Simulation summary

r²SCAN+rVV10 gives the sodium gold selenide NaAuSe₂ [P2₁/c] a cell volume of 377.0 Å³ and a number of formula units Z of 4.
r2SCAN meta-GGA predicts that the scandium indium aluminum nitride Sc₃InAl₂N₆ [Amm2] has a cell volume (24 atoms) of 257.3 Å³ and a volume per atom of 10.72 Å³.
HSE06 hybrid DFT predicts that SnSi3C2Ge2 [Pmm2] has a volume of the conventional unit cell of 130.3 Å³, a number of atoms in the cell of 8 and a volume per atom of 16.28 Å³.
DFT (PBE) gives the molybdenum chromium germanide MoCr₂Ge₆ [C222] a unit-cell volume of 261.7 Å³ and a number of formula units Z of 2.